Calculated properties

[r²SCAN] SrIrP (space group P213): average volume of strontium atoms by Bader partitioning = 18.4 Å^3, average volume of iridium atoms by Bader partitioning = 25.8 Å^3, average volume of phosphorus atoms by Bader partitioning = 19.5 Å^3
[LDA] Zr2I4BrCl (space group Pm): density of states N(E) averaged over approximately E_F ± 0.2 eV = 0.415 states/eV per atom
[r²SCAN] Ni7As2Te (space group I4/mmm): reflectivity (450 nm) = 40 %, reflectivity (550 nm) = 50 %, reflectivity (633 nm) = 54 %, reflectivity (650 nm) = 54 %
[PET-OMAD-S (machine-learned potential)] Al2Te3 (aluminum telluride) (space group I41md): isotropic average of the lattice thermal conductivity tensor at 300 K = 0.598 W m-1 K-1, lattice thermal conductivity perpendicular to the c axis at 300 K = 0.604 W m-1 K-1, c-axis lattice thermal conductivity at 300 K = 0.587 W m-1 K-1, directionally averaged lattice thermal conductivity at 300 K without isotope scattering = 0.605 W m-1 K-1
[r²SCAN] VNiPd (space group Imm2): shear modulus of elasticity = 79.6 GPa, tensile modulus = 211 GPa, Poisson's ratio σ = 0.33, density ρ = 9.37 g cm⁻³, incompressibility K = 203 GPa, universal anisotropic index = 1.6
[r²SCAN] Mg-Pt-Ga compound Mg4Pt2Ga3 (space group C2/m): ratio of absorption cross-section to particle volume for a small sphere suspended in water at wavelengths of 400 to 700 nm = 18 μm²/μm³, ratio of absorption cross-section to particle volume for a small sphere suspended in water at wavelengths of 700 to 1350 nm = 4.4 μm²/μm³
[r2SCAN+U] NaBi2FeO6 (sodium bismuth iron oxide) (space group R3): electron band mass = 0.59 m_e
[N12] Mg2HfTiN4 (magnesium hafnium titanium nitride) (space group P2/m): atomic volume = 10.2 Å3/atom